First-principles data

Crystal	Symmetry	System	Theory	Remark	Result
trivanadium tetrasulfide	C2/m	at T = 600 K	r2SCAN	-	heat-carrier mean free path (median) 25 nm; median group velocity v$_g$ of the heat carriers 3.5 km/s; median phonon scattering time for heat-carrying modes 6.9 ps
zinc-blende indium monophosphide	F-43m	silicon-for-indium substitution adjacent to a selenium-for-phosphorus substitution	HSE06	-	pair binding energy for Se$_\text{P}^{+}$ + Si$_\text{In}^{+}$ -> (Se$_\text{P}$-Si$_\text{In}$)$^{2+}$ (positive if bound) -0.58 eV
Eu$_2$HfZrP$_4$	P2/m	-	MACE-MPA-0 (machine-learned potential)	not the ground state; without LO-TO splitting	highest phonon wavenumber at q = 0 (without LO–TO splitting) 313 cm-1
Heusler Co$_2$MnGe(100)/L-Mg$_2$NF(001) stack	-	-	r2SCAN+rVV10 with HSE06 band edges	this method failed a lab check: a barrier's change between two metals on one substrate	electron injection barrier 1.25 eV; hole injection barrier 2.42 eV
RbAgGa2Br8	P-3	-	r2SCAN+rVV10	-	ΔH$_f$ -1.08 eV/atom
InGaNSb	Pmn21	(100) surface, 11.5 Å film	r2SCAN+SOC	-	surface electron affinity χ 4.30 eV
Sc$_2$InS	P6$_3$/mmc	-	LDA (VWN)	-	electronic density of states near the Fermi level (within about 0.4 eV) 0.564 states/eV per atom
Ca$_2$SnS$_3$	Immm	-	DD-r2SCANH	doubtful: the cell's symmetry or starting geometry may have kept it from a lower structure	calculated band-gap energy 2.03 eV
C$_2$H$_{12}$ClNNa$_2$O$_8$P$_2$	P2$_1$/m	-	r2SCAN+rVV10	-	bulk elastic modulus 30 GPa
Fe2MnSi	Fm-3m	(100) surface	r2SCAN	-	surface energy per unit area 2.23 J/m²
CsKAuAs	Ama2	-	optB88-vdW	-	calculated band-gap energy 1.20 eV
Y$_3$RhAu$_2$Zn$_3$	P-62m	-	r2SCAN	-	DOS(E$_F$) (with SOC) 0.75 per eV per atom
Hf$_6$MnIn$_2$	P-62m	-	r2SCAN	metallic, and in good metals electrons carry most of the heat	bulk-to-shear modulus ratio 1.88; compressional wave velocity 3.89 km/s; transverse speed of sound 2.17 km/s; v$_m$ 2.42 km/s; characteristic Debye temperature Θ 260 K; κ$_{min}$ 0.60 W m⁻¹ K⁻¹
YZn$_4$	Cmcm	-	r2SCAN	-	mean net atomic charge of Y from Bader analysis 1.71 e; mean net atomic charge of Zn from Bader analysis -0.43 e
BiGa$_2$S$_4$	P4/nnc	chlorine-for-sulfur substitution	DD-RSH-CAM	-	(+/-) level relative to the valence band maximum 2.57 eV; (+/-) level's depth below the conduction band minimum 1.10 eV
LaPdAu$_2$	R3m	-	SevenNet-l3i5 (machine-learned potential)	-	VRH shear modulus G 13.82 GPa; E$_{Hill}$ 39.20 GPa; elastic modulus C$_{11}$ 115.8 GPa; elastic modulus C$_{12}$ 90.18 GPa; elastic modulus C$_{13}$ 61.08 GPa; elastic modulus C$_{33}$ 87.42 GPa
CaB$_2$C$_2$	I4/mcm	CB electrons	HSE06 + SOC	-	maximum power factor per unit relaxation time (PF/τ) for Seebeck magnitudes ≥ 100 μV/K at 600 K 28 ×10¹⁰ W/(m K² s)
LaPt$_4$Si	Cmcm	-	r2SCAN	-	real permittivity ε′ at 633 nm 1.8; imaginary dielectric function ε$_2$(633 nm) 23
Ag$_2$CrF$_8$	P-1	-	r2SCAN + SOC	-	orbital moment per Ag atom for M ∥ [1 −0.13 0.12] 0.027 μB; orbital moment per Cr atom for M ∥ [1 −0.13 0.12] -0.030 μB; orbital moment per Ag atom for M ∥ [−0.29 −0.51 1] 0.064 μB; orbital moment per Cr atom for M ∥ [−0.29 −0.51 1] -0.020 μB
RbKAuBi	Ama2	-	PBEsol	doubtful	average high-frequency dielectric constant 8.939; long-wavelength refractive index n$_∞$ averaged over polarisation directions 2.990
Rb$_2$Pb$_2$AsP	R3m	at the lattice parameters of Cs$_2$Pb$_2$AsP	vdW-DF2	-	calculated band-gap energy 0.44 eV
Sr2LaTaO6	R-3	-	PBEsol	-	atomic volume 15.0 Å3/atom
ScMgNi$_2$	Fm-3m	-	r2SCAN	-	average Bader volume of Sc 10.6 Å³; average Bader volume of Mg 5.5 Å³; average Bader volume of Ni 21.3 Å³
NaYIn2Cl6	R3	-	optB88-vdW	-	hole effective mass (harmonic mean over directions) 1.206 m0